- PtSeO₃ [No. 11]: r2SCAN+rVV10 unit cell volume 145.5 Å³, number of atoms in the cell 10
- LiZnAuS₂ [No. 49]: r2SCAN+rVV10 unit cell volume (Z = 2) 213.6 Å³